* monoclinic As1 Ru1 Se1 (space group P21, No. 4), As monovacancy, Wyckoff site 2a, x = 0.35, y = 0.63, z = 0.38: DD-RSH-CAM transition level above valence band (0/-1) 0.85 eV, transition level below conduction band (0/-1) 0.67 eV
* Sc3YN2 (space group P63/mmc): PET-OMat-S (machine-learned potential) elastic constant C44 16.70 GPa, Poisson's ratio (Hill average) 0.294, longitudinal speed of sound in a polycrystal 5.942 km/s, transverse speed of sound in a polycrystal 3.207 km/s, elastic Debye temperature 415.0 K
* rhombohedral Cr1 Mn3 Ta2 (space group R-3m, No. 166): DFT (r2SCAN) log moment slope with log volume 2.84, hydrostatic bulk modulus 161 GPa
* rhombohedral Li2 O8 Ti1 V3 (space group R-3m, No. 166): r2SCAN+U reflectance (450 nm) 12 %, reflectance (550 nm) 13 %, reflectance (633 nm) 8 %, reflectance (650 nm) 9 %
* triclinic Ba1 Br8 Hg1 Sn2 (space group P-1, No. 2): r2SCAN+rVV10 field gradient Vzz (Ba) 7.07 ×10²¹ V/m², field gradient's asymmetry (Ba) 0.58, quadrupole coupling size (Ba) 40.4 MHz, highest NQR line (Ba) 21.3 MHz, field gradient Vzz (Sn) -6.91 ×10²¹ V/m², field gradient's asymmetry (Sn) 0.12
* rhombohedral C1 N3 Nb3 Ti1 (space group R3m, No. 160): DFT-PBEsol bulk modulus 308 GPa
* triclinic Al1 Ba2 Lu1 Se5 (space group P-1, No. 2): r2SCAN+rVV10 electrons per atom (filled shells, Se 4p) 5.0, band centre from the valence band top (filled shells, Se 4p) -1.74 eV
* a-Ge0.27As0.22Se0.51: r2SCAN+rVV10 (remark: a learned potential made the glass; its conductivities tend to be high) Cahill-Pohl minimum thermal conductivity at 300 K 0.31 W/(m K), Cahill-Pohl minimum thermal conductivity at high temperature 0.32 W/(m K), longitudinal speed of sound 2.54 km/s, transverse speed of sound 1.39 km/s
* cotunnite-type CaH2 (space group Pnma): DFT (r2SCAN) elastic constant (C44) 29.3 GPa, elastic constant (C55) 38.6 GPa, elastic constant (C66) 35.9 GPa
* monoclinic Li2 Se3 Sn1 (space group Cc, No. 9), Se monovacancy, Wyckoff site 4a, x = 0.12, y = 0.1, z = 0.37: r2SCAN+rVV10 with HSE06 band edges (remark: further charges may be stable) transition level above valence band (+2/+1) 0.15 eV, transition level below conduction band (+2/+1) 2.06 eV, transition level above valence band (+1/0) 0.44 eV, transition level below conduction band (+1/0) 1.77 eV
* orthorhombic Al1 Bi1 Mo2 Nb4 (space group Pmmm, No. 47), (010) surface plane: DFT (r2SCAN) surface energy 2.01 J/m²
* ScHf6N8 (space group Fm-3m), (110) surface, ending in half a plane of Hf4N4 over ScHf2N4: DFT (r2SCAN) outer atoms move out from slab middle (N) -0.01 Å, outer atoms move out from slab middle (Hf) -0.24 Å
* orthorhombic Hf1 In3 Nb2 Ti6 (space group Cmmm, No. 65): TM theoretical band gap 0.00 eV
* monoclinic Ge1 S3 Si1 (space group P21/c, No. 14), H interstitial defect, optimal growth conditions for forming the defect: r2SCAN+rVV10 with HSE06 band edges formation energy with Fermi level in mid gap 1.41 eV
* tetragonal Ag1 Ba1 In2 Sn1 (space group I4mm, No. 107): DFT (r2SCAN) density 6.92 g/cm³, energy above competing phases -26 meV/atom, cohesive energy 3.09 eV/atom, states at Fermi level 0.23 per eV per atom
* monoclinic Cs2HAsO4·2H2O (space group P21/c, No. 14): DFT (r2SCAN) energy above hull 0.0 meV/atom, cohesive energy 3.79 eV/atom, density 3.64 g/cm³
* monoclinic O6 Pb1 Sr2 Ti1 (space group P21/c, No. 14): hybrid DFT (HSE06) theoretical least direct gap 2.18 eV
* tetragonal Ge2 O8 Pa1 Pu1 (space group I-4m2, No. 119): DFT (r2SCAN) net moment 0.42 μB per atom
* BaAuIn3 (space group I4mm): optPBE-vdW volume 29.1 Å³ per atom
* Sc2Ru5ZnB2 (space group P4/mbm): DFT (r2SCAN) absorption of a small sphere in water (400 to 700 nm) 15 μm²/μm³, absorption of a small sphere in water (700 to 1350 nm) 5.4 μm²/μm³
* hexagonal Pd1 Sb1 Ti1 (space group P-62m, No. 189): DFT (r2SCAN) mean Bader basin volume (Ti) 12.3 Å³, mean Bader basin volume (Pd) 19.2 Å³, mean Bader basin volume (Sb) 23.8 Å³
* monoclinic Ga4 Sn1 Zn1 (space group C2/m, No. 12): DFT (r2SCAN) plasma frequency 6.26 eV, rms Fermi velocity 9.13 ×10⁵ m/s, resistivity times mean free path 12.1 ×10⁻¹⁶ Ω m², lowest plasma frequency 5.42 eV, highest plasma frequency 6.71 eV, resistivity times mean free path along best axis 11.0 ×10⁻¹⁶ Ω m²
* monoclinic Sb2 Se5 Sn2 (space group Cm, No. 8): DFT-PBEsol shear modulus (Hill average) 21.81 GPa, Young's modulus (Hill average) 55.45 GPa, Poisson's ratio (Hill average) 0.271, longitudinal speed of sound in a polycrystal 3.430 km/s, transverse speed of sound in a polycrystal 1.921 km/s, elastic Debye temperature 211.3 K
* PtBeSi (space group Pnma): DFT (r2SCAN) states at the Fermi level per eV per atom of its element (Pt 5d) 0.13, states at the Fermi level per eV per atom of its element (Si 3p) 0.12